Computed values

1. SrHgC2O6 in R-3: MACE-MPA-0 (machine-learned potential) volume of the conventional unit cell (hexagonal axes, 30 atoms) 415.7 Å³, volume per atom 13.86 Å³
2. Sc2HfAu6 in I4/mmm: PBEsol conventional cell volume (18 atoms) 321.7 Å³
3. Ba4Ag4Si2Te9 in Pbam: r2SCAN+rVV10 conventional cell volume (Z = 2) 1206 Å³
4. Y2TiN2 in P1: r2SCAN volume of the conventional unit cell (Z = 12) 934.2 Å³
5. HfZrVTiO8 in Pm: MACE-MPA-0 (machine-learned potential) unit cell volume 230.4 Å³, number of formula units Z 1, volume per atom 19.20 Å³
6. BaZrSi2 in Amm2: PBEsol unit-cell volume 199.1 Å³, number of atoms in the cell 8, volume per atom 24.89 Å³
7. RuCoNi2Si8 in R-3m: PBE cell volume (hexagonal axes) 491.2 Å³, number of atoms in the cell 36, volume per atom 13.64 Å³
8. Sr3SbBO3 in P63/mmc: r2SCANh volume of the conventional unit cell (16 atoms) 337.1 Å³, volume per atom 21.07 Å³
9. Bi3AlO6 in R3: PBE volume of the conventional unit cell (hexagonal axes) 438.8 Å³, number of atoms in the cell 30
10. Zn4S2SeTe in I-4: Stillinger-Weber (force field) volume of the unit cell 364.9 Å³, number of formula units Z 2
11. Ta2RuPdSn2 in I-42d: r2SCAN volume of the conventional unit cell (Z = 4) 473.6 Å³
12. MnCoNiZn in F-43m: r2SCAN+rVV10 unit-cell volume 185.1 Å³, number of atoms in the cell 16
13. LiMoOsAl in F-43m: LDA unit cell volume (16 atoms) 212.9 Å³
14. B2C2O7 in R32: r2SCAN volume of the conventional unit cell (hexagonal axes) 978.1 Å³, number of formula units Z 9, volume per atom 9.880 Å³
15. SrZrN2 in R-3m: PBEsol conventional cell volume (hexagonal axes, 12 atoms) 170.8 Å³
16. rhombohedral TiF3 in R-3c: r2SCAN-L unit cell volume (hexagonal axes) 338.4 Å³, number of formula units Z 6
17. Na2WO4 in Fd-3m: HSEsol unit cell volume (56 atoms) 742.6 Å³
18. Co3ZnGa3 in I4mm: r2SCAN conventional cell volume 169.1 Å³, number of atoms in the cell 14
19. YSbSe4 in P21/m: r2SCAN+rVV10 cell volume V 334.0 Å³, number of formula units Z 2
20. K3Pt3Si2Bi in P-62m: PBEsol unit-cell volume 194.1 Å³, number of atoms in the cell 9
21. ReRuRh in Cmcm: r2SCAN unit cell volume (Z = 4) 166.3 Å³
22. cubic ZrW2O8 in P213: r2SCAN unit cell volume 781.0 Å³, number of formula units Z 4, volume per atom 17.75 Å³
23. Nb4V3C6 in R3: r2SCAN volume of the conventional unit cell (hexagonal axes) 436.4 Å³, number of formula units Z 3
24. Li3Ni4SbO8 in I4/mmm: HSE06 unit cell volume 293.1 Å³, number of formula units Z 2
25. La3Te2S in C2/m: MACE-MPA-0 (machine-learned potential) unit cell volume (Z = 2) 371.1 Å³, volume per atom 30.92 Å³
26. SrCa2AuN in P4/mmm: r2SCAN cell volume V (5 atoms) 119.7 Å³, volume per atom 23.94 Å³
27. LiSr2NSe in P4/mmm: MS2 cell volume (5 atoms) 107.7 Å³
28. MgRh6As4 in P-6m2: r2SCAN cell volume V 166.8 Å³, number of formula units Z 1, volume per atom 15.16 Å³
29. BaLaAgSe3 in P21/m: r2SCAN cell volume V (Z = 2) 365.9 Å³
30. CsK2I3 in Immm: r2SCAN+rVV10 cell volume V (12 atoms) 572.2 Å³
31. Sr5Pt2Zn5 in C2/m: r2SCAN unit cell volume (24 atoms) 655.0 Å³
32. Zn3ZrTi2N6 in Cc: r2SCANh cell volume V (48 atoms) 586.1 Å³